{"formula": "Ag5Bi", "sg": "Cmmm", "xc": "r²SCAN", "energy above hull [meV/atom]": 73, "cohesive energy [eV/atom]": 2.70, "states at Fermi level [per eV per atom]": 0.26, "unenhanced Sommerfeld coefficient [mJ/(mol K²)]": 3.66, "density [g/cm³]": 10.68, "formation energy with spin-orbit coupling [eV/atom]": 0.091}
{"formula": "Ta3Ni", "sg": "Pm-3n", "xc": "PBEsol+DMFT", "electronic heat capacity coefficient γ [mJ/(mol K²)]": 8.236}
{"formula": "Ag3Sn with 4 of 18 Ag atoms replaced by Pt and 1 of 6 Sn atoms by Al", "xc": "r²SCAN", "remark": "it fails the test of stability", "volume change on forming from the elements [%]": -5.73, "heat of formation [eV/atom]": -0.155, "energy above competing phases [eV/atom]": 0.12}
{"formula": "KZn(BH4)3", "sg": "R3", "xc": "r²SCAN", "vibrational entropy (50 K) [J/(mol K)]": 44, "vibrational entropy (100 K) [J/(mol K)]": 99, "vibrational entropy (200 K) [J/(mol K)]": 187, "vibrational entropy (298 K) [J/(mol K)]": 253, "vibrational entropy (600 K) [J/(mol K)]": 411, "vibrational entropy (1000 K) [J/(mol K)]": 566}
{"formula": "Tl2SiF6 (thallium fluorosilicate)", "sg": "Fm-3m", "xc": "r²SCAN", "isochoric heat capacity (50 K) [J/(mol K)]": 78.3, "isochoric heat capacity (100 K) [J/(mol K)]": 107.1, "isochoric heat capacity (200 K) [J/(mol K)]": 153.9, "isochoric heat capacity (298 K) [J/(mol K)]": 180.9, "isochoric heat capacity (600 K) [J/(mol K)]": 210.6, "isochoric heat capacity (1000 K) [J/(mol K)]": 219.6}
{"formula": "Ti2HfGa5", "sg": "I4mm", "xc": "PBEsol+DMFT", "electronic heat capacity coefficient γ [mJ/(mol K²)]": 11.272}
{"formula": "RuPt4Pd", "sg": "P4/mmm", "xc": "PBEsol+DMFT", "electronic heat capacity coefficient γ [mJ/(mol K²)]": 18.234}
{"formula": "Np2MnIr3", "sg": "R-3m", "xc": "r²SCAN", "energy above hull [meV/atom]": 0.0, "cohesive energy [eV/atom]": 6.28, "states at Fermi level [per eV per atom]": 0.95, "unenhanced Sommerfeld coefficient [mJ/(mol K²)]": 13.38, "density [g/cm³]": 17.03, "formation energy with spin-orbit coupling [eV/atom]": -0.727}
{"formula": "Co2Cu4AgMg", "sg": "Pmm2", "xc": "PBEsol+DMFT", "electronic heat capacity coefficient γ [mJ/(mol K²)]": 64.016}
{"formula": "SrPt2InSn", "sg": "P4/nmm", "xc": "r²SCAN", "energy above hull [meV/atom]": 14, "cohesive energy [eV/atom]": 4.60, "states at Fermi level [per eV per atom]": 0.52, "unenhanced Sommerfeld coefficient [mJ/(mol K²)]": 6.15, "density [g/cm³]": 10.16, "formation energy with spin-orbit coupling [eV/atom]": -0.806}
{"formula": "Ba3SeO6", "sg": "R-3", "xc": "r²SCAN", "vibrational entropy (50 K) [J/(mol K)]": 36, "vibrational entropy (100 K) [J/(mol K)]": 96, "vibrational entropy (200 K) [J/(mol K)]": 192, "vibrational entropy (298 K) [J/(mol K)]": 267, "vibrational entropy (600 K) [J/(mol K)]": 421, "vibrational entropy (1000 K) [J/(mol K)]": 544}
{"formula": "Y2Pd9Ag", "sg": "P4/mmm", "xc": "r²SCAN", "energy above hull [meV/atom]": 20, "cohesive energy [eV/atom]": 4.58, "states at Fermi level [per eV per atom]": 0.80, "unenhanced Sommerfeld coefficient [mJ/(mol K²)]": 22.6, "density [g/cm³]": 10.34}